According to r2SCAN+rVV10, CsKPbBr4 (I4mm) has a convex hull distance ΔE_hull of 86 meV/atom, an E_coh of 3.08 eV/atom, a density ρ of 3.95 g/cm³ and a formation energy E_f calculated with spin–orbit coupling (SOC) of -1.506 eV/atom.

According to r2SCAN+rVV10, NaOsCl6 (R-3) has a convex hull distance ΔE_hull of 15 meV/atom, an E_coh of 3.25 eV/atom, a density ρ of 3.65 g/cm³ and a formation energy E_f calculated with spin–orbit coupling (SOC) of -1.047 eV/atom.

According to r2SCAN+rVV10, Rb4La3NpSe8 (R-3m) has a convex hull distance ΔE_hull of 1 meV/atom, an E_coh of 4.67 eV/atom, a density ρ of 5.08 g/cm³ and a formation energy E_f calculated with spin–orbit coupling (SOC) of -2.000 eV/atom.

At the r2SCAN+rVV10 level, C11H13ClN2O5S (P-1) shows a convex hull distance ΔE_hull of 374 meV/atom, an E_coh of 4.59 eV/atom and a density ρ of 1.67 g/cm³.

At the r2SCAN+rVV10 level, C9H20Cl2N2O5Pt (P-1) shows a convex hull distance ΔE_hull of 196 meV/atom, an E_coh of 4.26 eV/atom, a density ρ of 2.34 g/cm³ and a formation energy E_f calculated with spin–orbit coupling (SOC) of -0.449 eV/atom.

As measured, KLiSO4 (P63) has a density of 2.393 g/cm³. According to r²SCAN, KLiSO4 (P63) has a convex hull distance ΔE_hull of 0.0 meV/atom, an E_coh of 4.44 eV/atom and a density ρ of 2.40 g/cm³.

According to r²SCAN, PbPt(PO4)2 (C2/m) has a convex hull distance ΔE_hull of 0.0 meV/atom, an E_coh of 4.96 eV/atom, a density ρ of 6.34 g/cm³ and a formation energy E_f calculated with spin–orbit coupling (SOC) of -1.776 eV/atom.

At the r²SCAN level, Pb2ScSbO6 (C2/c) shows a convex hull distance ΔE_hull of 22 meV/atom, an E_coh of 4.98 eV/atom, a density ρ of 8.42 g/cm³ and a formation energy E_f calculated with spin–orbit coupling (SOC) of -1.985 eV/atom.

At the r²SCAN level, K2Na2Sm4Ta2O13 (C2/c) (remark: 4f levels left out) shows a convex hull distance ΔE_hull of 0.0 meV/atom, a density ρ of 6.24 g/cm³ and a formation energy E_f calculated with spin–orbit coupling (SOC) of -3.146 eV/atom.

According to r2SCAN+rVV10, K2La2SnS6 (C2/m) has a convex hull distance ΔE_hull of 96 meV/atom, an E_coh of 4.60 eV/atom, a density ρ of 3.44 g/cm³ and a formation energy E_f calculated with spin–orbit coupling (SOC) of -1.669 eV/atom.

At the r²SCAN level, TlHoF6 (R-3) (remark: 4f levels left out) shows a convex hull distance ΔE_hull of 88 meV/atom, a density ρ of 5.28 g/cm³ and a formation energy E_f calculated with spin–orbit coupling (SOC) of -3.169 eV/atom.

According to r2SCAN+rVV10, Sb4(P2Se6)3 (P2_1/c) has a convex hull distance ΔE_hull of 0.0 meV/atom, an E_coh of 3.08 eV/atom, a density ρ of 4.64 g/cm³ and a formation energy E_f calculated with spin–orbit coupling (SOC) of -0.176 eV/atom.

According to r2SCAN+rVV10, Rb3CePu3S8 (R-3m) (remark: One compound that might be among its lowest competing phases, CePu2S5 (structure by analogy, space group Pna2_1, with 32 atoms in its primitive cell), went uncalculated, so the energy above the hull may be too low) has a convex hull distance ΔE_hull of 11 meV/atom.

According to r²SCAN, Ac5Nb2O12 (C2/m) has a convex hull distance ΔE_hull of 8 meV/atom, an E_coh of 6.88 eV/atom, a density ρ of 7.77 g/cm³ and a formation energy E_f calculated with spin–orbit coupling (SOC) of -3.474 eV/atom.

At the r²SCAN level, ScWN3 (R3c) shows a convex hull distance ΔE_hull of 49 meV/atom, an E_coh of 6.38 eV/atom, a density ρ of 7.78 g/cm³ and a formation energy E_f calculated with spin–orbit coupling (SOC) of -1.094 eV/atom.

According to r²SCAN, Bi(SO4)(OH) (P2_1/c) has a convex hull distance ΔE_hull of 0.0 meV/atom, an E_coh of 4.13 eV/atom, a density ρ of 5.74 g/cm³ and a formation energy E_f calculated with spin–orbit coupling (SOC) of -1.341 eV/atom.

At the r²SCAN level, MgSnMoO6 (P4_2nm) shows a convex hull distance ΔE_hull of 110 meV/atom, an E_coh of 5.25 eV/atom, a density ρ of 5.45 g/cm³ and a formation energy E_f calculated with spin–orbit coupling (SOC) of -2.172 eV/atom.

At the r²SCAN level, InHfRuO6 (P4_2nm) shows a convex hull distance ΔE_hull of 42 meV/atom, an E_coh of 5.71 eV/atom, a density ρ of 7.50 g/cm³ and a formation energy E_f calculated with spin–orbit coupling (SOC) of -2.139 eV/atom.

According to r2SCAN+rVV10, PuHIBr (R3m) has a convex hull distance ΔE_hull of 3 meV/atom, an E_coh of 3.62 eV/atom and a density ρ of 7.33 g/cm³.

At the r2SCAN+U+rVV10 level, ScCrBr6 (P-31c) shows a convex hull distance ΔE_hull of 12 meV/atom and a density ρ of 4.20 g/cm³.

According to r²SCAN, Na2TlYF8 (Pmmm) has a convex hull distance ΔE_hull of 10 meV/atom, an E_coh of 4.47 eV/atom, a density ρ of 5.24 g/cm³ and a formation energy E_f calculated with spin–orbit coupling (SOC) of -3.172 eV/atom.

According to r2SCAN+rVV10, TlYSnBr6 (P-31c) has a convex hull distance ΔE_hull of 38 meV/atom, an E_coh of 3.53 eV/atom, a density ρ of 4.52 g/cm³ and a formation energy E_f calculated with spin–orbit coupling (SOC) of -1.392 eV/atom.

At the r2SCAN+rVV10 level, Li2Pt(OH)6 (P-3) shows a convex hull distance ΔE_hull of 0.0 meV/atom, an E_coh of 3.97 eV/atom, a density ρ of 4.74 g/cm³ and a formation energy E_f calculated with spin–orbit coupling (SOC) of -1.273 eV/atom.

According to r2SCAN+rVV10, GeSi2As3 (C2/m) has a convex hull distance ΔE_hull of 8 meV/atom, an E_coh of 3.90 eV/atom and a density ρ of 4.22 g/cm³.

At the r²SCAN level, BiMgMnO6 (P-1) shows a convex hull distance ΔE_hull of 193 meV/atom, an E_coh of 4.24 eV/atom, a density ρ of 6.31 g/cm³ and a formation energy E_f calculated with spin–orbit coupling (SOC) of -1.493 eV/atom.

According to r2SCAN+U+rVV10, Cs3RbCr2Br9 (P-3m1) has a convex hull distance ΔE_hull of 59 meV/atom and a density ρ of 4.18 g/cm³.

According to r²SCAN, Gd3RuO7 (Cmc2_1) has a convex hull distance ΔE_hull of 0.0 meV/atom, an E_coh of 6.44 eV/atom and a density ρ of 7.84 g/cm³.

According to r²SCAN, Sr2Pd3O8 (C2/m) has a convex hull distance ΔE_hull of 0.0 meV/atom, an E_coh of 4.36 eV/atom and a density ρ of 5.76 g/cm³.

At the r2SCAN+rVV10 level, MgAs2S4 (C2/m) shows a convex hull distance ΔE_hull of 53 meV/atom, an E_coh of 3.45 eV/atom and a density ρ of 3.31 g/cm³.

At the r²SCAN level, Mg5CrS6 (C2/m) shows a convex hull distance ΔE_hull of 34 meV/atom, an E_coh of 3.99 eV/atom and a density ρ of 2.90 g/cm³.

According to r2SCAN+U+rVV10, K2MnBr4Cl2 (I4/mmm) has a convex hull distance ΔE_hull of 62 meV/atom and a density ρ of 3.49 g/cm³.

According to r²SCAN, MgTa2O6 (P321) has a convex hull distance ΔE_hull of 20 meV/atom, an E_coh of 6.97 eV/atom, a density ρ of 8.09 g/cm³ and a formation energy E_f calculated with spin–orbit coupling (SOC) of -3.118 eV/atom.